First-principles data

Ag3Rh [Pm-3m] / PBEsol / bulk elastic modulus 149 GPa
CsCl-type IrAl, P = 5 GPa / PBEsol / bulk elastic modulus 272 GPa
ordered Al₀.₅Ga₀.₅P [P-4m2] / PBEsol / bulk elastic modulus 86 GPa
KCuTe₂ [I-4m2] / r2SCAN+rVV10 / bulk elastic modulus 39 GPa
MgO [Fm-3m] / PET-OMAD-S (machine-learned potential) / bulk elastic modulus 163 GPa; vs measured: bulk modulus 160.3 GPa (isothermal)
LiLa₃ [Pm-3m] / PET-OMAD-S (machine-learned potential) / bulk elastic modulus 23 GPa
ordered NaI₀.₇₅Br₀.₂₅ [Pm-3m] / LDA / bulk elastic modulus 22 GPa
NiAuPbSn [P3m1] / r²SCAN / bulk elastic modulus 93 GPa
Al4AsP3 [P-43m] / GFN1-xTB (tight binding) / bulk elastic modulus 70 GPa
cubic Laves phase LaIr₂ / PBEsol / bulk elastic modulus 196 GPa
MoIr₂Zn [P-6m2], spin-paired calculation / PBE / bulk elastic modulus 241 GPa
TiHfCN [P4/mmm] / r²SCAN / bulk elastic modulus 269 GPa